crystal	symmetry	case	theory	remark	result
Mg2PtPd	Cmmm	-	PBEsol	-	lowest ω_opt(Γ) (< 0 if imaginary) 57.62 cm^-1; electron-phonon coupling parameter 0.115; electron mean free path at room temperature 47.26 nm
Ba2MgCrO6	I4/mmm	on the lattice of Sr2MgCrO6	PET-MAD-S 1.6 (machine-learned potential)	-	lowest ω_opt(Γ) (< 0 if imaginary) 150.1 cm^-1
BaMnWO6	P312	+2% uniaxial strain along [11-20], other dimensions held	CHGNet 0.3.0 (machine-learned potential)	-	lowest ω_opt(Γ) (< 0 if imaginary) 59.50 cm^-1
SbNS2F6	C2/m	at 3 GPa	PET-OMat-S+D3(BJ) (machine-learned potential)	-	lowest ω_opt(Γ) (< 0 if imaginary) 63.74 cm^-1
NpS2	P4/nmm	-	PET-OMat-S (machine-learned potential)	-	lowest ω_opt(Γ) (< 0 if imaginary) 48.10 cm^-1
orthorhombic CuGeO3	Pmma	+0.5% biaxial strain in the (001) plane	MACE-MPA-0+D3(BJ) (machine-learned potential)	not the ground state	lowest ω_opt(Γ) (< 0 if imaginary) 54.73 cm^-1
Nb2Se3Te	P-6m2	-	HSE06+D3(BJ)	-	lowest ω_opt(Γ) (< 0 if imaginary) 16.21 cm^-1
Al3As2Sb	Imm2	+4.5% biaxial strain in the (010) plane	r2SCAN	-	lowest ω_opt(Γ) (< 0 if imaginary) 84.61 cm^-1; average lattice thermal conductivity at room temperature 34.94 W/m-K; κl,avg (300 K, no isotope scattering) 35.79 W/m-K